Simulation summary

## 4H-SiC (P63mc, no. 186), pair made of Si-site Sc and O in an interstitial position
r2SCAN results
remark: at or just beyond a band edge in HSE06
(2+/+) level relative to the valence band maximum: -0.38 eV

## amorphous silicon-nitrogen-oxygen (40 at.% Si, 40 at.% N and 20 at.% O), Ag in an interstitial position, mean of the individual site values
HSE06 results
remark: this method failed its lab check in oxides; a learned potential made the glass; often metastable; the carrier often lies away from the defect
(2+/+) level relative to the valence band maximum: -0.09 eV
(2+/+) level's depth below the conduction band minimum: 4.78 eV

## YGaS3 (Ama2, no. 40), antisite Ga on the S sublattice, crystallographic site 4b, atomic coordinates (0.25, 0.07, 0.71)
DD-RSH-CAM results
remark: further charges may be stable
(3+/+) level relative to the valence band maximum: 1.81 eV
(3+/+) level's depth below the conduction band minimum: 1.74 eV
(+/-) level relative to the valence band maximum: 2.64 eV
(+/-) level's depth below the conduction band minimum: 0.91 eV
(-/2-) level relative to the valence band maximum: 3.19 eV
(-/2-) level's depth below the conduction band minimum: 0.37 eV

## tetragonal LaNbO4, interstitial La
r2SCAN with HSE06 band edges results
(3+/2+) level relative to the valence band maximum: 3.50 eV
(3+/2+) level's depth below the conduction band minimum: 2.28 eV

## La4Bi2O9 (P1, no. 1), La-site Mg, Wyckoff position 1a (0, 0, 0)
r2SCAN with HSE06 band edges results
remark: further charges may be stable
(0/-) level relative to the valence band maximum: 1.11 eV
(0/-) level's depth below the conduction band minimum: 2.50 eV

## AgInTeSe (Cc, no. 9), vacant Se site
DD-RSH-CAM results
(2+/0) level relative to the valence band maximum: 0.34 eV
(2+/0) level's depth below the conduction band minimum: 0.88 eV
(0/-) level relative to the valence band maximum: 1.16 eV
(0/-) level's depth below the conduction band minimum: 0.06 eV

## Ba2BiSbO6 (C2/m, no. 12), vacant O site, lattice site 4i, frac. coords [0.27, 0, 0.21]
DD-RSH-CAM results
remark: further charges may be stable
(2+/0) level relative to the valence band maximum: 1.99 eV
(2+/0) level's depth below the conduction band minimum: 1.50 eV

## Y(CN2)F (P21/m, no. 11), vacant N site, Wyckoff 2e, x = 0.56, y = 0.25, z = 0.78
r2SCAN with HSE06 band edges results
remark: further charges may be stable
(+/0) level relative to the valence band maximum: 3.75 eV
(+/0) level's depth below the conduction band minimum: 0.81 eV
(0/-) level relative to the valence band maximum: 4.16 eV
(0/-) level's depth below the conduction band minimum: 0.40 eV

## rock salt CaS (Fm-3m, no. 225), Ca-site Mn
r2SCAN with HSE06 band edges results
(2+/+) level relative to the valence band maximum: 0.14 eV
(2+/+) level's depth below the conduction band minimum: 3.27 eV
(+/0) level relative to the valence band maximum: 0.59 eV
(+/0) level's depth below the conduction band minimum: 2.82 eV

## Ag2BeGeS4 (I-4, no. 82), S-site F
HSE06 results
(+/0) level relative to the valence band maximum: 1.21 eV
(+/0) level's depth below the conduction band minimum: 1.45 eV
(0/-) level relative to the valence band maximum: 1.27 eV
(0/-) level's depth below the conduction band minimum: 1.39 eV

## Nb3Sb2Te5 (I-43m), F on Te's site, site 12d at 0.25 0.5 0
r2SCAN with HSE06 band edges results
remark: further charges may be stable
(0/-) level relative to the valence band maximum: 1.02 eV
(0/-) level's depth below the conduction band minimum: 0.23 eV

## BiScO4 (Cmmm), Mg on Sc's site
DD-RSH-CAM results
remark: further charges may be stable
(0/-) level relative to the valence band maximum: 1.68 eV
(0/-) level's depth below the conduction band minimum: 0.98 eV